r2SCAN+rVV10 run on Pt(111)/scheelite-type CaWO4(112) interface (remark: this method failed a lab check: a work of adhesion's change between two substrates) finished: ideal work of separation (W_sep) = 0.68 J/m2, work of adhesion (capped at twice the metal surface energy) = 0.68 J/m2, contact angle (CA) = 133 deg
r2SCAN+rVV10 run on Pt(111)/CoGe(100) stack finished: separation work = 3.67 J/m2, shortest distance across the interface = 2.42 angstrom, Φ(film) − Φ(substrate) = 1.09 eV
r2SCAN+rVV10 run on Ibam Ba2ZnAs2(110) on P-6m2 GaSe(0001) finished: separation work = 0.31 J/m2, shortest distance across the interface = 3.35 angstrom, interface dipole (ID) = -1.40 eV
r2SCAN+rVV10 run on Mg2Si(110)/NaI(100) stack, fit 3 finished: separation work = 0.265 J/m2, shortest distance across the interface = 3.16 angstrom, interface dipole (ID) = 0.716 eV